First-principles data

Formula	Space group	System	Method	Half the trace of the surface stress tensor (tensile positive) [N/m]
copper indium diselenide	P-4m2	(100) slab, outermost layer half a plane of CuSe, subsurface InSe	r2SCAN+rVV10	0.4
RuHoSi	Pnma	(100) slab, outermost layer Ho, subsurface Ru	r²SCAN	2.4
AgBi3S5	C2/m	(11-1) surface, ending in S over BiS	r²SCAN	0.3
distrontium rhodate	I4/mmm	(103) slab, outermost layer half a plane of O, subsurface Sr	r²SCAN	-0.5
Sn3Pt2	P6_3/mmc	(0001) slab, outermost layer Sn, subsurface Pt	r²SCAN	1.6
fenaksite (FeNaKSi4O10)	-	(001) slab, outermost layer O, subsurface O and NaFe	r2SCAN+U	-0.8
FeSi-type osmium monosilicide	-	(110) slab, outermost layer Si, subsurface OsSi	r²SCAN	4.9
Sc4PSe2S	P2/m	(111) surface, ending in Sc4PSe2S over Sc4PSe2S	r²SCAN	1.8
niobium carbide	P6_3/mmc	(0001) slab, outermost layer half a plane of Nb, subsurface C, Nb, C, Nb and C	r²SCAN	0.1
wurtzite indium phosphide	-	(10-10) slab, outermost layer InP, subsurface InP	r2SCAN+rVV10	0.4
Nb2CP MAX phase	-	(10-10) slab, outermost layer P (out of Nb2P), subsurface 2 Nb (out of Nb2P) and 2 C	r²SCAN	1.5
ZnPtSc	Cmcm	(001) slab, outermost layer half a plane of Zn, subsurface ScPt	r²SCAN	1.4
InAu3Sr2Ge4	P-4m2	(112) slab, outermost layer Au, subsurface Ge	r²SCAN	1.7
ordered Sr0.8Ca0.2Te	I4/mmm	(112) slab, outermost layer SrTe, subsurface SrTe and CaTe	r2SCAN+rVV10	0.4
rocksalt germanium selenide	-	(311) slab, outermost layer half a plane of Ge, subsurface Se	r²SCAN	-0.5
SnZr8	I4/mmm	(100) slab, outermost layer half a plane of Zr2Sn, subsurface 3 Zr	r²SCAN	2.1